Calculated properties

| crystal | symmetry | method | highest electromechanical coupling k² in the thickness-shear mode [%] | maximum e31,f of a clamped film [C m⁻²] | max. energy harvesting FoM [GPa] |
|---|---|---|---|---|---|
| rhombohedral Mg₂HfSnO₆ | R3, #146 | r2SCAN meta-GGA | 0.9 | 0.59 | 2.9 |
| tetragonal ZnTiN₂ (zinc titanium nitride) | I-42d, #122 | r2SCAN meta-GGA | 0.3 | 0.32 | 0.7 |
| Bi12GeO20 | I23 | r2SCAN meta-GGA | 12.3 | 1.48 | 6.3 |
| C2H2O4Pb | P212121 | r2SCAN+rVV10 and r2SCAN | 1.9 | 0.33 | 0.88 |